Li$_{4}$Mg$_{3}$ZnAs$_{4}$ (space group P$\bar{4}$3m, No. 215) by PET-OMAD-S (machine-learned potential) → linear CTE α$_{avg}$ (300 K) 17.32 10⁻⁶/K, Gruneisen gamma at 300 K 1.239, constant-pressure heat capacity (Cp) at 300 K 274.8 J/(mol K), entropy at 298.15 K 334.9 J/(mol K)
BaRh$_{2}$Ge$_{2}$ (space group I4/mmm, No. 139) by PBEsol, harmonic → top-to-bottom frequency ratio of the lowest-lying gap in the PBEsol phonon spectrum (1 when there is no gap) 1.25, harmonic ZPVE at the GGA-PBEsol level 29.5 meV per atom, vibrational contribution to the entropy at T = 298 K from DFT-PBEsol 176.5 J/(mol K)
WC-type MoC by PET-OMAD-S (machine-learned potential) → softest optical mode frequency at q = 0 (negative if unstable) 579.9 cm⁻¹, linear CTE α$_{avg}$ (300 K) 4.550 10⁻⁶/K, α$_{⊥c}$(300 K) 4.340 10⁻⁶/K, c-axis coefficient of thermal expansion (CTE) at 300 K 4.970 10⁻⁶/K, Gruneisen gamma at 300 K 1.508, constant-pressure heat capacity (Cp) at 300 K 35.70 J/(mol K); vs measured: MoC (hexagonal): linear thermal expansion coefficient = 5.76 10⁻⁶/K; MoC (phase not stated): linear thermal expansion coefficient = 5.95 10⁻⁶/K (273 to 1073 K), heat capacity = 30.88 J/(mol K) (298.15 K)
Ga2AlAs2Sb (space group I-4m2) by PET-OMAD-S (machine-learned potential) → softest optical mode frequency at q = 0 (negative if unstable) 60.31 cm⁻¹, linear CTE α$_{avg}$ (300 K) 5.934 10⁻⁶/K, Gruneisen gamma at 300 K 0.659, constant-pressure heat capacity (Cp) at 300 K 139.44 J/(mol K), entropy at 298.15 K 202.02 J/(mol K)